DFT results

Q: What does PBEsol+DMFT give for LaRuIn (No. 189)?
A: The largest lasting moment of a d shell in the paramagnet is 0.131 μB, the largest instantaneous moment of a d shell is 1.507 μB and the mass enhancement of the quasiparticles is 1.130.

Task: estimate the r²SCAN result for lithium hexafluorobismuthate (No. 148).
Answer: field gradient Vzz (Li) -0.017 ×10²¹ V/m², field gradient's asymmetry (Li) 0.00, quadrupole coupling size (Li) 0.016 MHz, highest NQR line (Li) 0.008 MHz, field gradient Vzz (Bi) -1.49 ×10²¹ V/m² and field gradient's asymmetry (Bi) 0.00

Task: estimate the r²SCAN result for trisodium vanadate (No. 31) (element: Na).
Answer: mean binding energy of the Na 4.93 eV, mean voltage for removing all the Na 4.93 V, swelling with the Na, against the emptied crystal 70.1 % and energy above rivals with all the Na removed 951 meV per atom

Task: estimate the GGA-PBEsol result for Fe2Pd7 (No. 69) (AFM stacking of FM (100) layers).
Answer: volume 14.0 Å³ per atom

Task: estimate the r2SCAN+U result for BaTi8O16 (No. 15).
Answer: elastic constant (C44) 78.9 GPa, elastic constant (C55) 38.3 GPa, elastic constant (C66) 69.2 GPa, elastic constant (C15) 23.6 GPa, elastic constant (C25) -2.5 GPa and elastic constant (C35) -11.7 GPa

Task: estimate the HSE03 result for CoFe5 (Amm2).
Answer: net magnetic moment 2.62 μB per atom

Q: What does PET-MAD-S 1.6 (machine-learned potential) give for La6Al3GaGe2 (No. 5)?
A: The formation energy is -0.67 eV per atom.

Q: What does r²SCAN give for Mn8C (No. 225) (remark: doubtful; without LO-TO splitting)?
A: The highest zone-center phonon frequency is 618 cm⁻¹.

Task: estimate the GGA-PBEsol result for CsScSeTe (No. 160).
Answer: lowest optical phonon at the zone centre (negative if imaginary) 57.19 cm⁻¹, mean electronic relative permittivity 7.995 and long-wavelength refractive index (mean over directions) 2.828

Task: estimate the r2SCAN+rVV10 and r2SCAN result for MgAl2Te2Se2 (P1) (remark: signs depend on the cell's orientation).
Answer: piezoelectric stress coefficient (e11) 0.03 C/m², piezoelectric stress coefficient (e12) 0.03 C/m², piezoelectric stress coefficient (e13) 0.05 C/m², piezoelectric stress coefficient (e14) -0.13 C/m², piezoelectric stress coefficient (e15) -0.02 C/m² and piezoelectric stress coefficient (e16) 0.00 C/m²

Task: estimate the r²SCAN result for Sr4InSi (No. 15).
Answer: electrons per atom (filled shells, In 5s) 1.7, band centre from the Fermi level (filled shells, In 5s) -4.92 eV, electrons per atom (filled shells, In 5p) 3.6, band centre from the Fermi level (filled shells, In 5p) -0.67 eV, electrons per atom (filled shells, Si 3p) 4.0 and band centre from the Fermi level (filled shells, Si 3p) -1.43 eV

Task: estimate the r²SCAN result for PdAu2 (No. 12) (remark: metallic, and in good metals electrons carry most of the heat).
Answer: bulk over shear modulus 5.57, longitudinal sound speed 3.49 km/s, transverse sound speed 1.33 km/s, mean sound speed 1.51 km/s, Debye temperature 176 K and minimum lattice thermal conductivity 0.53 W/(m K)

Task: estimate the HSE result for Ag2ZnF6 (No. 14).
Answer: computed band gap 2.83 eV

Task: estimate the r²SCAN result for La2MnNi3As4 (P-4m2).
Answer: net magnetic moment 0.00 μB per atom

Q: What does r2SCAN+rVV10 give for Np3Te4 (No. 220)?
A: The field gradient Vzz (Te) is 2.65 ×10²¹ V/m² and the field gradient's asymmetry (Te) is 0.00.

Task: estimate the r2SCAN+rVV10 result for AuSn3As (No. 12).
Answer: permittivity at 633 nm (ε1) -0.74 and permittivity at 633 nm (ε2) 21

Q: What does r2SCAN+rVV10 give for KAlSb4 (No. 62)?
A: The formation energy is -0.30 eV per atom.

Task: estimate the r2SCAN+U result for BiNi2SnO6 (No. 146).
Answer: electrons per atom (filled shells, Bi 6s) 1.5, band centre from the valence band top (filled shells, Bi 6s) -8.87 eV, electrons per atom (filled shells, Bi 6p) 1.2, band centre from the valence band top (filled shells, Bi 6p) -4.92 eV, electrons per atom (filled shells, Ni 3d) 8.2 and band centre from the valence band top (filled shells, Ni 3d) -3.21 eV

Task: estimate the r²SCAN result for a ZrZn3(10-10) slab (No. 194).
Answer: surface energy 1.31 J/m²

Q: What does r²SCAN give for MoFe6Al5 (No. 71)?
A: The formation energy is -0.14 eV per atom.

Q: What does r²SCAN give for Y2ScS3 (No. 194)?
A: The net magnetic moment is 0.00 μB per atom.

Task: estimate the r²SCAN result for Ba12Ag6In (No. 204).
Answer: shear modulus 8.8 GPa, Young's modulus 22.1 GPa, Poisson ratio 0.25, density 4.95 g/cm³, hydrostatic bulk modulus 14.8 GPa and universal anisotropy index 0.10

Q: What does r2SCAN+rVV10 give for AgTe2 (No. 58)?
A: The plasma frequency is 4.42 eV, the rms Fermi velocity is 6.72 ×10⁵ m/s, the resistivity times mean free path is 17.6 ×10⁻¹⁶ Ω m², the lowest plasma frequency is 3.91 eV, the highest plasma frequency is 4.90 eV and the resistivity times mean free path along best axis is 14.5 ×10⁻¹⁶ Ω m².

Task: estimate the BEEF-vdW result for CaAl2Te4 (No. 97).
Answer: lowest optical phonon at the zone centre (negative if imaginary) 43.19 cm⁻¹